Fr₂TlRhF₆ [Fm-3m, no. 225] by r²SCAN → energy above the hull (EAH) 0.0 meV/atom, ρ 7.15 g/cm3, ΔE_f with SOC -2.370 eV atom⁻¹
MoHf2C3 [P3m1] by PBEsol → min. optical phonon freq. at Γ (imag. as negative) 55.29 1/cm
Rb₄MgF₆ [R-3c, no. 167] by r2SCAN shifted to the HSE06 gap → real part of the refractive index at 589 nm with the electric field perpendicular to c 1.43, n_c(589 nm) 1.44
Ti₄PdCu [I422, no. 97] by PET-OMat-S (machine-learned potential) → formation enthalpy -0.15 eV atom⁻¹
dihafnium silicide (001) on a dizirconium silicide (001) substrate by r2SCAN+rVV10 → work of separation (WoS) 5.03 J m⁻², shortest interatomic distance across the interface 2.56 Å, Φ(Hf₂Si) − Φ(Zr₂Si) -0.520 eV
AuSn₂GeTe₄ [P2/m, no. 10], 119Sn nuclear gamma resonance (NGR) spectrum by r2SCAN+rVV10 → site-averaged isomer shift δ_IS (CaSnO₃ or SnO₂ reference) 3.04 mm/s
TiIr5 [Cmmm], neutral Ir vacancy (site 3 of 3), 36-atom cell by PBEsol → electronic density of states near the Fermi level (within about 0.4 eV) 0.826 states/eV per atom
KBa₂BiO₅ [Immm, no. 71], ε_biax = -0.5% in the (010) plane by HSE06 → maximum distance from Bi to its first-shell neighbors 2.125 Å, out-of-plane strain ε_⊥ for the (010) orientation 0.391 %
Li₂HgBr₄ [P-42m, no. 111] by PBEsol → min. optical phonon freq. at Γ (imag. as negative) 34.14 1/cm, average high-frequency dielectric constant 3.704, long-wavelength index of refraction (isotropic average) 1.925, n_e − n_o 0.006
Sr₂Pd₂Cu₁₅ [R-3m, no. 166] by r²SCAN → formation enthalpy -0.09 eV atom⁻¹
Ca₃CuIrO₆ [C2/c, no. 15] by r²SCAN → G 52.4 GPa, tensile modulus 137 GPa, Poisson's coefficient ν 0.31, ρ 5.81 g/cm3, bulk modulus (K) 118 GPa, universal anisotropic index 0.38
ScSbSe₃ [R3m, no. 160] by r2SCAN and r2SCAN+rVV10 → high-frequency dielectric constant 12.2, ε_ionic 26.3, optical refractive index 3.49, linear birefringence 0.730, normal-incidence reflectivity from ε_∞ 0.307, electronic contribution to the polarizability 24.0 Å³ per formula unit
Y₂AuGa [Amm2, no. 38] by r²SCAN → elastic constant C44 22.3 GPa, elastic constant C55 57.6 GPa, elastic constant C66 66.3 GPa
CdZnSe₂ [R3m, no. 160], aluminum substitutional on zinc (AlZn) by HSE06 → charge-state transition level (+1/0) referenced to the VBM 1.71 eV, donor ionization energy (+1/0) 0.02 eV
double perovskite Ca₂ScOsO₆, (001) facet by r²SCAN (remark: may be polar) → E_surf 1.45 J m⁻²
Hf₃ZrO₈ [P-1, no. 2], (102) facet, terminated by 4 O over 2 O, from the bulk band edges by r²SCAN → surface ionization potential 6.26 eV